DFT results

According to r2SCAN, orthorhombic Au3CuTi4 [Amm2] has a unit cell volume of 260.3 Å³ and a number of atoms in the cell of 16. At the r2SCAN level, trigonal AgBa6PtRh [P-31c] shows a unit cell volume of 821.7 Å³, a number of formula units Z of 2 and a volume per atom of 45.65 Å³. According to SevenNet-0+D3(BJ) (machine-learned potential), monoclinic Ag2InSbSe4 [C2] has a unit cell volume (16 atoms) of 460.9 Å³ and a volume per atom of 28.80 Å³. According to r2SCAN, hexagonal CdH6NaSc [P-6] has a unit cell volume (Z = 1) of 89.51 Å³ and a volume per atom of 9.946 Å³. At the LDA level, trigonal Ga2InN3 [P3m1] shows a unit cell volume (6 atoms) of 75.03 Å³. According to PET-OMat-S (machine-learned potential), orthorhombic GeIn2SnSr3 [Imm2] has a unit cell volume (14 atoms) of 462.4 Å³ and a volume per atom of 33.03 Å³. According to LDA, orthorhombic P2ScY2Zr [Immm] has a unit cell volume (12 atoms) of 234.9 Å³. According to PBE, rhombohedral CaCu2Sn2Zr [R3m] has a unit cell volume (hexagonal axes, Z = 3) of 392.5 Å³ and a volume per atom of 21.80 Å³. According to r2SCAN, HfZr2Ru5B2 [P4/mbm] has a unit cell volume of 280.8 Å³ and a number of formula units Z of 2. According to PBEsol, orthorhombic KLa2MnO5 [Immm] has a unit cell volume (18 atoms) of 269.4 Å³ and a volume per atom of 14.97 Å³. According to r2SCAN, orthorhombic Li2O8PtTi2Zn [P212121] has a unit cell volume (56 atoms) of 591.9 Å³. At the r2SCAN level, tetragonal Au4LaY5 [P4/mmm] shows a unit cell volume (Z = 1) of 256.6 Å³. At the r2SCAN+SOC level, hexagonal GePt3Ru3Si2 [P-62m] shows a unit cell volume of 128.7 Å³, a number of formula units Z of 1 and a volume per atom of 14.30 Å³. At the r2SCAN+rVV10 level, orthorhombic Br3GaGe [Cmcm] shows a unit cell volume (20 atoms) of 558.0 Å³ and a volume per atom of 27.90 Å³. According to r2SCAN, rhombohedral CoHfNiSi3 [R3m] has a unit cell volume (hexagonal axes) of 259.7 Å³ and a number of formula units Z of 3. According to BLYP+U, tetragonal Ca2O6SnTi [P4/mmm] has a unit cell volume (Z = 1) of 130.3 Å³.